Calculated properties

r²SCAN gives tetragonal SrCaLa2Pt intermetallic in P4/mmm a unit-cell volume (Z = 1) of 196.6 Å³.
vdW-DF-cx gives L12 PtFe3 in Pm-3m a volume of the conventional unit cell (4 atoms) of 50.20 Å³ and a volume per atom of 12.55 Å³.
GGA-PBE gives tetragonal CO2 in I-4m2 a volume of the conventional unit cell (24 atoms) of 197.1 Å³ and a volume per atom of 8.213 Å³.
r2SCAN+rVV10 predicts that TiSe2 in R3m has a unit cell volume (hexagonal axes) of 200.9 Å³, a number of atoms in the cell of 9 and a volume per atom of 22.32 Å³.
MACE-MPA-0 (machine-learned potential) predicts that cubic zirconium nitride Zr3N4 in I-43d has a unit cell volume (28 atoms) of 458.4 Å³ and a volume per atom of 16.37 Å³.
r²SCAN predicts that NaFeF4 in Fdd2 has a unit cell volume (48 atoms) of 593.3 Å³.
GGA-PBEsol predicts that tetragonal strontium rhodium phosphide SrRh2P2 in I4/mmm has a unit-cell volume of 178.8 Å³ and a number of formula units Z of 2.
GGA-PBEsol predicts that monoclinic K2O6ICl in Pm has a unit-cell volume of 182.3 Å³, a number of atoms in the cell of 10 and a volume per atom of 18.23 Å³.
SevenNet-0 (machine-learned potential) gives trigonal lead cadmium tin sulfide PbCdSnS3 in P3m1 a conventional cell volume of 146.5 Å³ and a number of atoms in the cell of 6.
r²SCAN predicts that orthorhombic Al7N3As3Sb in Imm2 has a unit-cell volume (28 atoms) of 478.1 Å³.
MACE-MPA-0 (machine-learned potential) predicts that rhombohedral magnesium aluminum hafnium oxide MgAl2HfO6 in R3 has a cell volume (hexagonal axes) of 299.8 Å³ and a number of atoms in the cell of 30.
rev-vdW-DF2 gives 3R-MoSSe a unit-cell volume (hexagonal axes) of 174.3 Å³ and a number of formula units Z of 3.